{"compound": "tetragonal LaNi₂Ge₂", "space_group": "#139", "method": "r2SCAN", "maximum phonon wavenumber [cm⁻¹]": 237}
{"compound": "W3MoSe6S2", "space_group": "P3m1", "method": "r²SCAN+rVV10", "maximum phonon wavenumber [cm⁻¹]": 423, "phonon band center [cm⁻¹]": 216, "θ_D (from mean phonon frequency) [K]": 415, "largest frequency gap in the phonon band structure [cm⁻¹]": 0, "zero-point energy [meV/atom]": 40.2, "specific heat at constant volume at 298 K [J/(g K)]": 0.228}
{"compound": "triclinic BiRuO₅", "space_group": "#1", "method": "r²SCAN+rVV10", "remark": "has imaginary modes; may be too low, without LO-TO splitting", "maximum phonon wavenumber [cm⁻¹]": 826}
{"compound": "cubic YCr₂Al₂₀", "space_group": "#227", "method": "r2SCAN", "maximum phonon wavenumber [cm⁻¹]": 421, "phonon band center [cm⁻¹]": 237, "θ_D (from mean phonon frequency) [K]": 456, "largest frequency gap in the phonon band structure [cm⁻¹]": 12, "zero-point energy [meV/atom]": 44.2, "specific heat at constant volume at 298 K [J/(g K)]": 0.695}
{"compound": "triclinic scandium thiophosphate", "space_group": "#2", "method": "r²SCAN+rVV10", "maximum phonon wavenumber [cm⁻¹]": 628, "highest zone-centre LO frequency [cm⁻¹]": 628, "phonon band center [cm⁻¹]": 271, "θ_D (from mean phonon frequency) [K]": 520, "largest frequency gap in the phonon band structure [cm⁻¹]": 91, "zero-point energy [meV/atom]": 50.5}
{"compound": "ferruccite (sodium borofluoride)", "method": "r2SCAN", "maximum phonon wavenumber [cm⁻¹]": 1182, "highest zone-centre LO frequency [cm⁻¹]": 1182, "phonon band center [cm⁻¹]": 414, "θ_D (from mean phonon frequency) [K]": 795, "largest frequency gap in the phonon band structure [cm⁻¹]": 237, "zero-point energy [meV/atom]": 77.0}
{"compound": "hexagonal Ba₂IrO₆", "space_group": "#186", "method": "r2SCAN", "remark": "may be too low, without LO-TO splitting", "maximum phonon wavenumber [cm⁻¹]": 747}
{"compound": "monoclinic Ba₁₂FeSi₃S₂₀", "space_group": "#6", "method": "r²SCAN+rVV10", "maximum phonon wavenumber [cm⁻¹]": 570, "highest zone-centre LO frequency [cm⁻¹]": 568, "phonon band center [cm⁻¹]": 186, "θ_D (from mean phonon frequency) [K]": 356, "largest frequency gap in the phonon band structure [cm⁻¹]": 91, "zero-point energy [meV/atom]": 34.5}